First-principles data

According to HISS, an Ag atom occupying a Pd lattice site (Ag_Pd) in PdF4 (I41md) (1 in every 8 substituted) has a computed widest band gap in the vicinity of the Fermi level of 2.475 eV, a computed E_gap (HOMO-LUMO) of 2.475 eV, a net spin magnetic moment per cell of 1 Bohr magnetons and a maximum local spin moment of 0.355 Bohr magnetons.

According to DFT (LDA), a neutral vacant Ag site (Va_Ag) in Ag2ZnSiTe4 (I-42m) (32-site supercell) has a computed widest band gap in the vicinity of the Fermi level of 0.205 eV and a computed E_gap (HOMO-LUMO) of 0.000 eV.

At the DFT-HSE06 level, a neutral N interstitial (N_i) in GaAlBN3 (Cmc21) (24-site supercell) shows a computed widest band gap in the vicinity of the Fermi level of 2.380 eV, a computed E_gap (HOMO-LUMO) of 1.919 eV, a net spin magnetic moment per cell of 1 Bohr magnetons and a maximum local spin moment of 0.243 Bohr magnetons.

As measured, undoped LiTaO3 (R3c) has a band gap of 4.8 eV. According to DFT-HSE06, an In atom occupying a Ta lattice site (In_Ta) in ferroelectric LiTaO3 (1 in every 8 substituted) has a computed widest band gap in the vicinity of the Fermi level of 3.304 eV, a computed E_gap (HOMO-LUMO) of 1.183 eV, a net spin magnetic moment per cell of 2 Bohr magnetons and a maximum local spin moment of 0.571 Bohr magnetons.